First-principles data

Formula & Space group & Method & Result \\
\hline
hexagonal ZnNi$_{2}$Cu$_{3}$ & P6/mmm & PBEsol & unit cell volume (6 atoms) 74.53 Å³ \\
Heusler Co$_{2}$FeSi & - & PBEsol & unit-cell volume (16 atoms) 170.9 Å³; volume per atom 10.68 Å³ \\